DFT results

DFT-PBE run on hafnium mononitride (F4̄3m) finished: unit-cell volume (8 atoms) = 117.1 Å³
hybrid DFT (HSE06) run on CaCdC₂O₆ (P6̄) finished: conventional cell volume (10 atoms) = 123.0 Å³